Calculated properties

At the rVV10 level, Zr2PtS4Se2 in P3m1 (remark: without LO-TO splitting) shows a top optical phonon of 321 cm-1.
According to r²SCAN, a substitutional molybdenum impurity at the germanium site (Mo_Ge) (site 2 of 3) in triclinic CaGe2O5 (1 out of 12) has a substitution energy of -0.38 eV.
At the r²SCAN+U+rVV10 level, PbMn2I8 in C2/m shows a sizes of spin moments (with spin-orbit coupling, Mn) of 4.47 μB.
According to r²SCAN, Hf2HgI2Br2 in C2/m has an energy of formation of -1.01 eV/atom.
At the r²SCAN level, ordered SrAu3In0.5Al0.5 in C2/m shows a states at the Fermi level of 0.41 per eV per atom.
According to r²SCAN, BaYMn4P4 in P4/mmm (at 6 GPa) (remark: doubtful) has a volume of 15.8 Å³/atom.
At the r²SCAN level, ErIrSn in P-62m shows a field gradient Vzz (Sn) of 4.61 ×10²¹ V/m² and a field gradient's asymmetry (Sn) of 0.93.
At the HSE level, TiAg2Cu3Al4 in Cm (remark: doubtful: it includes the strain energy of another functional's geometry) shows an energy of formation of -0.04 eV/atom.
At the r²SCAN level, Os on AlGaAs2(110) shows an interface energy of 1.96 J/m².
According to r²SCAN+rVV10, the strontium zirconate (010) (Pnma)/platinum (100) (Fm-3m) interface (remark: this method missed its lab check) has an electronic permittivity of the film along the normal of 4.25.
According to r²SCAN, AgAu6Zn2 in C2/m has an interband ε2 (0.5 eV) of 77, an interband ε2 (0.75 eV) of 47, an interband ε2 (1 eV) of 25, an interband ε2 (1.25 eV) of 13, an interband ε2 (1.5 eV) of 7.7 and an interband ε2 (2 eV) of 3.6.
According to r²SCAN with HSE06 band edges, Cr on Al's site in YAG (Y3Al5O12) in Ia-3d (site 16a at 0 0 0) has a transition level above valence band (+3/+2) of 0.05 eV, a transition level below conduction band (+3/+2) of 6.20 eV, a transition level above valence band (+2/+1) of 0.91 eV, a transition level below conduction band (+2/+1) of 5.34 eV, a transition level above valence band (+1/0) of 2.05 eV and a transition level below conduction band (+1/0) of 4.21 eV.